Calculated properties

Crystal, Space group, Method, Remark, Result
IrNaF6, "R-3, No. 148", r2SCAN, the magnetic order is undecided, largest atomic magnetic moment 0.91 μ_B; saturation magnetization 0.20 T; energy gain of the FM state over the most stable alternative spin configuration 0.0 meV per magnetic atom
ThCoBN, P4/nmm, r2SCAN, -, lowest principal value of ρe-ph at 300 K from the r2SCAN functional 12.98 μΩ-cm; maximum-to-minimum directional resistivity ratio from the r²SCAN functional 1.71; phonon-limited resistivity at 77 K from the Ziman formula (r2SCAN) 1.61 μΩ-cm; temperature coefficient of the phonon-limited resistivity at 300 K in r2SCAN 0.443 % per K; electron mean free time in the Drude model at 300 K 12.2 fs; unscreened plasma frequency ωp from the r²SCAN functional 4.72 eV
Cs4FeS5, P-1, r²SCAN+rVV10, -, crystal density 3.73 g/cm^3; cohesive energy (E_coh) 3.43 eV per atom
ScMgRuAu, F-43m, r2SCAN, -, heat of formation -0.50 eV per atom
Mn3B, I4/mcm, r2SCAN, -, heat of formation -0.15 eV per atom
InMo3Te3, P63/m, r²SCAN+rVV10, -, heat of formation -0.28 eV per atom
La3Cu2, P4/mbm, r2SCAN, -, heat of formation -0.07 eV per atom
ScTlO2, "Pmmn, No. 59", r2SCAN, -, computed band gap 2.22 eV
Ba6Zn5Ga5Si2, P-6m2, r2SCAN, -, volume 28.0 Å^3/atom
YSbAs, "P-1, No. 2", HSE06, -, computed band gap 0.00 eV
AgRb2SbI6, "R-3, No. 148", r²SCAN+rVV10, -, heat of formation -0.89 eV per atom
Mg(BF4)2 (magnesium fluoroborate), "P-3m1, No. 164", r²SCAN+rVV10, -, exfoliation energy normalised by in-plane area 23.6 meV/Å²
LuMnFeO4, R3m, r²SCAN+U+rVV10, -, largest atomic magnetic moment 4.02 μ_B; saturation magnetization 0.00 T; energy gain of the FM state over the most stable alternative spin configuration -146 meV per magnetic atom
AuTa, "P4/nmm, No. 129", PBE, -, heat of formation -0.07 eV per atom
LiGeBr3, "Pnma, No. 62", r²SCAN+rVV10, -, highest hole effective mass in any crystal direction 3.75 mₑ; VB1–VB2 splitting at the VBM 0.00 eV; minimum energy separation to the next conduction band for states near the CBM 0.00 eV; smallest energy separation to the next band among states near the valence band maximum 0.00 eV; energy separation between the CBM and the opposite-spin conduction band edge 0.00 eV; absolute VBM offset between spin channels 0.00 eV
double perovskite AgCs2AsBr6, -, LDA, -, volume 30.1 Å^3/atom